Computed values

With r²SCAN, we obtain for Co6Ga5Sc [Cmmm, No. 65] a formation energy relative to the convex hull of 39 meV atom⁻¹, an energy of cohesion of 4.13 eV/atom, a Fermi-level density of states of 0.30 per eV per atom, an unenhanced Sommerfeld coefficient γ of 8.4 mJ/(mol K²) and a calculated density of 8.49 g cm⁻³.
With r²SCAN, we obtain for Au6PdTi2 [C2/m, No. 12] a formation energy relative to the convex hull of 52 meV atom⁻¹, an energy of cohesion of 4.11 eV/atom, a Fermi-level density of states of 0.56 per eV per atom, an unenhanced Sommerfeld coefficient γ of 11.79 mJ/(mol K²), a calculated density of 15.23 g cm⁻³ and a formation energy per atom including spin-orbit coupling of -0.352 eV/atom.
Calculations on IrLa4S2Se [P2/m, No. 10] with r²SCAN+rVV10 yield a formation energy relative to the convex hull of 39 meV atom⁻¹, an energy of cohesion of 6.13 eV/atom, a Fermi-level density of states of 0.62 per eV per atom, an unenhanced Sommerfeld coefficient γ of 11.76 mJ/(mol K²), a calculated density of 6.93 g cm⁻³ and a formation energy per atom including spin-orbit coupling of -1.946 eV/atom.
Calculations on GaLa4SeTe2 [P2/m, No. 10] with r²SCAN+rVV10 yield a formation energy relative to the convex hull of 19 meV atom⁻¹, an energy of cohesion of 5.13 eV/atom, a Fermi-level density of states of 0.50 per eV per atom, an unenhanced Sommerfeld coefficient γ of 9.36 mJ/(mol K²), a calculated density of 6.26 g cm⁻³ and a formation energy per atom including spin-orbit coupling of -1.670 eV/atom.
With PBEsol+DMFT, we obtain for AgCo3Cu4 [Pmm2, No. 25] an electronic specific-heat coefficient γ of 108.08 mJ/(mol K²).
Calculations on Cu2MgMnS4 [I-42m] with r²SCAN yield a formation energy relative to the convex hull of 58 meV atom⁻¹, an energy of cohesion of 3.86 eV/atom, a Fermi-level density of states of 0.33 per eV per atom, an unenhanced Sommerfeld coefficient γ of 6.24 mJ/(mol K²) and a calculated density of 3.60 g cm⁻³.
Calculations on CaBe2Ge2-type As2Ni2Sm with r²SCAN yield a formation energy relative to the convex hull of 6 meV atom⁻¹, a Fermi-level density of states of 0.33 per eV per atom, an unenhanced Sommerfeld coefficient γ of 3.95 mJ/(mol K²) and a calculated density of 8.55 g cm⁻³.
With r²SCAN, we obtain for Ag4Pt [R-3m, No. 166] a formation energy relative to the convex hull of 7 meV atom⁻¹, an energy of cohesion of 3.46 eV/atom, a Fermi-level density of states of 0.31 per eV per atom, an unenhanced Sommerfeld coefficient γ of 3.65 mJ/(mol K²), a calculated density of 12.49 g cm⁻³ and a formation energy per atom including spin-orbit coupling of -0.024 eV/atom.
With PET-OMat, harmonic, at constant volume, on a structure that the potential relaxed and DFT didn't, we obtain for Au2NiO4Zr [Pm, No. 6] a harmonic phonon heat capacity at 298 K calculated with a machine-learned potential of 164.8 J/(mol K).
With r²SCAN, we obtain for Ba2GaMg4Zn3 [P-4m2, No. 115] a formation energy relative to the convex hull of 83 meV atom⁻¹, an energy of cohesion of 1.97 eV/atom, a Fermi-level density of states of 0.56 per eV per atom, an unenhanced Sommerfeld coefficient γ of 13.2 mJ/(mol K²) and a calculated density of 4.02 g cm⁻³.
Calculations on Lu2Rh2Sb [Immm] with PBEsol+DMFT yield an electronic specific-heat coefficient γ of 4.625 mJ/(mol K²).
With r²SCAN, we obtain for La2Ni2GeSi [P4mm] a formation energy relative to the convex hull of 63 meV atom⁻¹, an energy of cohesion of 5.00 eV/atom, a Fermi-level density of states of 0.71 per eV per atom, an unenhanced Sommerfeld coefficient γ of 10.08 mJ/(mol K²) and a calculated density of 6.67 g cm⁻³.